First-principles data

Q: What does r2SCAN+rVV10 give for Rb2HfSe3 (Cmcm) (remark: has imaginary modes)?
A: The softest phonon mode frequency (negative if unstable) is -20 1/cm, the ω_max is 278 1/cm and the highest zone-center longitudinal optical phonon frequency is 278 1/cm.

Task: estimate the r2SCAN meta-GGA result for BaSi6N8 (Imm2).
Answer: temperature derivative of the conduction band minimum energy at 300 K without thermal expansion -0.27 meV/K, zero-point shift ΔE_CBM excluding lattice expansion -269 meV and conduction band edge shift at 300 K (fixed lattice) -309 meV

Q: What does r2SCAN meta-GGA give for MgCu₅ (C2/m)?
A: The interband ε_2 at 3 eV is 7.0 and the interband ε_2 at 5 eV is 5.9.

Q: What does r2SCAN+rVV10 give for NiAl(110) on a ZnP₂(001) substrate (remark: this method failed a lab check: work of separation)?
A: The W_sep is 1.41 J m-2.